Calculated properties

We ran HSE06 on a S monovacancy in Be2 S3 Zn1 (space group Fdd2) (Wyckoff position 16b at (0.02, 0.42, 0.62)) and found that its (2+/0) charge transition level above the VBM is 1.64 eV, its (2+/0) charge transition level below the CBM is 2.46 eV, its (0/1-) charge transition level above the VBM is 3.86 eV, its (0/1-) charge transition level below the CBM is 0.24 eV, its (1-/2-) charge transition level above the VBM is 3.94 eV and its (1-/2-) charge transition level below the CBM is 0.16 eV. We ran HSE06 on C on N's site in Y3ONS2 (space group C2/m) and found that its (3+/2+) charge transition level above the VBM is 0.36 eV, its (3+/2+) charge transition level below the CBM is 2.88 eV, its (2+/1+) charge transition level above the VBM is 0.89 eV, its (2+/1+) charge transition level below the CBM is 2.35 eV, its (1+/0) charge transition level above the VBM is 1.16 eV and its (1+/0) charge transition level below the CBM is 2.07 eV.